DFT results

Ta3W2Mo in Cmmm | PBEsol | density of states within about 0.4 eV of the Fermi level: 0.742 states/eV per atom
Ta16Nb4C15S in Cm | PBEsol | density of states within about 0.4 eV of the Fermi level: 0.355 states/eV per atom
InAlBSb3 in Imm2 | HSE06 | density of states within about 0.4 eV of the Fermi level: 0.027 states/eV per atom
Ba8Pt3Pd2 in C2/m, neutral V_Pt (site 1 of 2), periodic cell with 26 atoms | r2SCAN+rVV10 | density of states within about 0.4 eV of the Fermi level: 0.504 states/eV per atom
AgSb2Br12 in P-1 | optB88-vdW | density of states within about 0.4 eV of the Fermi level: 0.864 states/eV per atom
VHfTaS6 in R-3, R-3 order with 100% unlike pairs | rev-vdW-DF2 | density of states within about 0.4 eV of the Fermi level: 0.446 states/eV per atom | spin polarisation near the Fermi level: 55.47 % | largest spin moment on one atom: 1.444 μB | energy relative to the R3 order: 0.405 meV/atom
TiTaNbC3 in P3m1, neutral V_Ta (site 1 of 2), periodic cell with 48 atoms | HSE06 | density of states within about 0.4 eV of the Fermi level: 0.205 states/eV per atom
MgMnAl in Pmmm | HSE06 | density of states within about 0.4 eV of the Fermi level: 0.395 states/eV per atom | spin polarisation near the Fermi level: -29.88 % | largest spin moment on one atom: 3.956 μB
Ag7Al3 in Pm | mBEEF (remark: doubtful) | density of states within about 0.4 eV of the Fermi level: 0.241 states/eV per atom
Y4GaTeSe2 in P2/m, Sn_Ga, 1 out of 4 | rMS-RPBEl | density of states within about 0.4 eV of the Fermi level: 0.360 states/eV per atom
Ag3AlB8 in P6/mmm | LDA | density of states within about 0.4 eV of the Fermi level: 0.228 states/eV per atom
NiAg in Pmma, ferromagnetic | optB88-vdW | density of states within about 0.4 eV of the Fermi level: 1.496 states/eV per atom | spin polarisation near the Fermi level: -24.39 % | largest spin moment on one atom: 0.245 μB